r2SCAN meta-GGA run on CeSmN2 [R-3m], dilute O solute finished: heat of solution of oxygen on the nitrogen sublattice = -6.55 eV, solution energy of O on the N site at saturation = 0.04 eV, change in supercell volume on replacing one nitrogen atom with oxygen = 0.1 Å3